With HSE06, we obtain for a P_O center (6-fold site) in hexagonal yttria (space group P-3m1, no. 164) (1 in 27) a lattice constant a of 3.670 Å, a lattice constant c of 5.945 Å, a mean distance from the doped site to its 6 nearest neighbours of 2.724 Å and a change in volume per atom of 3.083 %.
Calculations on cubic La3Ag3Sb4 (space group I-43d, no. 220) with r²SCAN+rVV10 yield a bulk modulus of 72 GPa.
Calculations on electrons in CuInTiS4 (space group Imma) with r²SCAN+SOC (remark: The undoped crystal's own electrons and holes change the coefficient by 10 μV/K or more up to 10¹⁹ per cm³ at 300 K, up to 10²⁰ at 600 K and up to 10²⁰ at 900 K, and the second set's often at heavier doping and lower temperature too. Those values, of which some even have their sign reversed, hang on the gap, and on giving electrons and holes the same relaxation time. r2SCAN can close a real gap. HSE06 gives these bands a gap of 0.58 eV) yield a Seebeck coefficient at 900 K (doping 1e+18 per cm³) of 13 μV/K, a Seebeck coefficient at 900 K (doping 1e+19 per cm³) of 6 μV/K, a Seebeck coefficient at 900 K (doping 1e+20 per cm³) of -56 μV/K and a Seebeck coefficient at 900 K (doping 1e+21 per cm³) of -94 μV/K.
Calculations on a randomly substituted solid solution of Mo0.111W0.889Se2 (space group P63/mmc, no. 194) with HSE06 yield a gaps to the conduction edge at other points (K) of 1.71 eV.